Computed values

compound	symmetry	functional	remark	magnetic moment [μB/formula unit]
FeCo8	I4/mmm	SOGGA	-	15.45
monoclinic BO3Y	-	r2SCAN+rVV10	-	0.00
orthorhombic CMn2Tc	Pnma	DFT (r2SCAN)	-	0.00
rhombohedral BiSn2Te	R-3m	r2SCAN+rVV10	-	0.00
Mo2CrPd8	C2/m	DFT (r2SCAN)	-	0.00
cubic double perovskite Ba2CaMoO6	-	DFT (r2SCAN)	-	0.00
cubic CoHfMnRh	F-43m	DFT (PBEsol)	another spin order may be lower	4.88
orthorhombic F5FeMn	Cmcm	r2SCAN+U	-	0.00
BaCdSbCl	P4/nmm	DFT (r2SCAN)	-	0.00
Fr4Sr3CaBi4	P-42m	r2SCAN+rVV10	-	0.00
tetragonal AgBa2Nb3O10	I-4m2	DFT (r2SCAN)	-	0.00
hexagonal B2Co3Lu	P6/mmm	RPBE	-	0.00
orthorhombic Fe4MgMn2Sn6	Cmmm	DFT (r2SCAN)	-	0.00
trigonal CrHf2N	P-3m1	PBEsol+SOC	-	0.00
tetragonal BaLaO2	I41/amd	DFT (r2SCAN)	-	0.00
tetragonal BaO6Ru2Sr	P4/mmm	DFT (PBEsol)	doubtful	3.45
rhombohedral B2BaO6Zr	R-3c	DFT (r2SCAN)	-	0.00
orthorhombic CrHf3N5	Cmc21	DFT (r2SCAN)	-	0.00
YHg3	P63/mmc	r2SCAN+rVV10	-	0.00
monoclinic Ba2O7S2	P21/m	r2SCANh	-	0.00
tetragonal GaKTe2	I-42d	r2SCAN+rVV10	-	0.00
rhombohedral CaNi4O8	R-3m	vdW-DF	other calculations of this phase find no net moment	1.87
MnPtSb	F-43m	hybrid DFT (HSE06)	-	4.29
GaAsSe	Pnma	DFT (r2SCAN)	-	0.00